Calculated properties

GaPdZr (P6_3/mmc) was studied in vdW-DF-cx, where its unit cell volume (6 atoms) equals 101.1 Å³ and its volume per atom equals 16.85 Å³. Mg2PtSb (Fm-3m) was studied in DFT-r2SCAN, where its unit cell volume (16 atoms) equals 303.8 Å³. AlNaAsH (P6_3mc) was studied in DFT-r2SCAN, where its unit cell volume (Z = 2) equals 148.7 Å³ and its volume per atom equals 18.58 Å³. IrHoSr2O6 (C2/m) was studied in DFT-r2SCAN, where its unit cell volume (Z = 2) equals 273.2 Å³ and its volume per atom equals 13.66 Å³. Within DFT-r2SCAN, AlPd12Sb3 (P4/mmm) is found to have a unit cell volume (16 atoms) of 253.0 Å³ and a volume per atom of 15.81 Å³. Zn3Se2Te (F222) was studied in DFT-r2SCAN, where its unit cell volume (24 atoms) equals 585.1 Å³ and its volume per atom equals 24.38 Å³. Within DFT-PBEsol, Al2SeS (R3m) is found to have a unit cell volume (hexagonal axes) of 230.2 Å³, a number of atoms in the cell of 12 and a volume per atom of 19.18 Å³. Pd2RhCoAs2 (P-4m2) was studied in DFT-r2SCAN, where its unit cell volume equals 87.84 Å³, its number of formula units Z equals 1 and its volume per atom equals 14.64 Å³. Al8Pb3In (P-3m1) was studied in MACE-MPA-0 (machine-learned potential), where its unit cell volume (Z = 1) equals 267.1 Å³ and its volume per atom equals 22.25 Å³. Ti2Zr3Ba5O15 (R-3m) was studied in DFT-r2SCAN, where its unit cell volume (hexagonal axes) equals 1047 Å³ and its number of formula units Z equals 3. Within DFT-PBE, TaMnFe4 (P-6m2) is found to have a unit cell volume (12 atoms) of 151.9 Å³ and a volume per atom of 12.66 Å³. TlAlTi6N2 (Fm-3m) was studied in DFT-PBE, where its unit cell volume equals 581.1 Å³ and its number of atoms in the cell equals 40. SiBiTe3 (P-31m) was studied in PET-OMAD-S+D3(BJ) (machine-learned potential), where its unit cell volume (Z = 2) equals 296.7 Å³. Within DFT-r2SCAN, Y5P4S (I4/m) is found to have a unit cell volume (Z = 2) of 451.2 Å³. PtSc2Y (Immm) was studied in DFT-r2SCAN, where its unit cell volume (8 atoms) equals 184.9 Å³ and its volume per atom equals 23.11 Å³. L12 Cu3Au (Pm-3m) was studied in DFT-PBE, where its unit cell volume equals 54.70 Å³ and its number of atoms in the cell equals 4. Within DFT-r2SCAN, Ag2Cs4AsP (Amm2) is found to have a unit cell volume of 577.9 Å³ and a number of atoms in the cell of 16. Within DFT-PBEsol, NiAu (R-3m) is found to have a unit cell volume (hexagonal axes, 6 atoms) of 84.88 Å³. Within DFT-PBEsol, Bi2Sc3S (C2/m) is found to have a unit cell volume (12 atoms) of 276.4 Å³. Zn2HgCaTe4 (I-4) was studied in r2SCAN+SOC, where its unit cell volume equals 539.3 Å³ and its number of atoms in the cell equals 16. Within DFT-PBEsol, GeHfO4 (Cmmm) is found to have a unit cell volume of 131.1 Å³ and a number of atoms in the cell of 12. LaBaLi2Ge3 (Cmcm) was studied in DFT-PBE, where its unit cell volume (Z = 4) equals 675.9 Å³. Within r2SCAN+rVV10, Cs3SbS4·H2O (P2_1/c) is found to have a unit cell volume of 1230 Å³ and a number of formula units Z of 4. ZnCd2Se2Te (I-4m2) was studied in PET-OMat-S (machine-learned potential), where its unit cell volume (Z = 2) equals 355.9 Å³ and its volume per atom equals 29.66 Å³.